According to HSE06, calcite CaCO3 (R-3c, No. 167) has a total magnetic moment per formula unit of 0.00 μB. At the r2SCAN+U level, Mn2CdO3 (P-3m1, No. 164) shows a total spin moment per formula unit of 0.00 μB. According to r2SCAN+D4, HfSc2C2 (P-3m1, No. 164) (remark: the magnetic order is undecided) has a magnetic moment of 0.36 μB per formula unit. At the r2SCAN+rVV10 level, CoSeI (Pmmn) (remark: the magnetic order is undecided) shows a magnetic moment per formula unit of 0.1 μB.